formula  space group  functional  volume of the unit cell (34 atoms) [Å³]
W4O11Te2  I4/mmm  r2SCAN  543.7